According to r²SCAN, a sheet of As5P (+3% biaxial strain in its plane) (remark: doubtful: it relaxed to a cell whose proportions differ from the given one's by over 8%) has a conduction band minimum below the vacuum level of 3.84 eV. At the HSE level, the (100) CaCrP₂O₇ surface (P1̄) (outermost layer O, subsurface O, O and Ca, from the bulk band edges) shows a conduction band minimum below the vacuum level of 1.83 eV. According to r²SCAN, the (111) Y₂ScCrS₆ surface (P2₁/c) (outermost layer S, subsurface 3 S, from the bulk band edges) has a conduction band minimum below the vacuum level of 4.83 eV. According to r²SCAN+U+rVV10, the (101̄0) RbVBr₃ surface (P6₃cm) (outermost layer half a plane of Br, subsurface RbVBr, from the bulk band edges) has a conduction band minimum below the vacuum level of 2.59 eV. According to HSE, the (110) surface of PtIn6Ga2O8 (Fm-3m) (ending in half a plane of In over 2 O, from the bulk band edges) has a conduction band minimum below the vacuum level of 3.31 eV. At the r²SCAN level, the (110) surface of KBaHgSb (F-43m) (14.4 Å film) shows a conduction band minimum below the vacuum level of 2.18 eV. According to r²SCAN, the (311) AuInCr₄S₈ surface (F4̄3m) (outermost layer half a plane of S, subsurface Cr, 2 S, S, S and Au, from the bulk band edges) has a conduction band minimum below the vacuum level of 5.79 eV. At the HSE level, the (112̄0) KZnAs surface (P6₃/mmc) (outermost layer half a plane of KZnAs, subsurface KZnAs, from the bulk band edges) shows a conduction band minimum below the vacuum level of 2.70 eV. According to r²SCAN, the (100) surface of Dy2Be2GeO7 (P-421m) (ending in O over Dy, from the bulk band edges) (remark: 4f levels left out) has a conduction band minimum below the vacuum level of 1.26 eV. According to HSE, the (11-1) surface of PdAu2F8 (P21/c) (ending in half a plane of F over F (out of AuF), Au (out of AuF), half a plane of F and F, from the bulk band edges) has a conduction band minimum below the vacuum level of 6.46 eV. According to r²SCAN+U, the (101̄) facet of tokyoite (Ba₂MnV₂O₈(OH)) (outermost layer BaO₂, subsurface 2 V, from the bulk band edges) has a conduction band minimum below the vacuum level of 4.60 eV. According to r²SCAN+rVV10, the (0001) surface of Sr2Bi2Se5 (P-3m1) (ending in Se over Bi, from the bulk band edges) has a conduction band minimum below the vacuum level of 4.99 eV. At the r²SCAN level, the (100) HfZrO₄ surface (P4/nbm) (outermost layer 2 O, subsurface HfZr, from the bulk band edges) shows a conduction band minimum below the vacuum level of 3.83 eV. According to r²SCAN, the (210) surface of La2TiO5 (Pnma) (ending in O over 2 O, from the bulk band edges) has a conduction band minimum below the vacuum level of 2.13 eV. According to r²SCAN, the (001) Ba₂P₂TeO₉ surface (P1̄) (outermost layer Te, subsurface O, from the bulk band edges) has a conduction band minimum below the vacuum level of 2.07 eV. According to HSEsol, the (001) SnF₃ surface (Fm3̄m) (film 8.7 angstroms in thickness) has a conduction band minimum below the vacuum level of 3.83 eV. At the HSE level, an isolated sheet of Hf₃TiS₈ (+3% in-plane biaxial strain) shows a conduction band minimum below the vacuum level of 5.30 eV.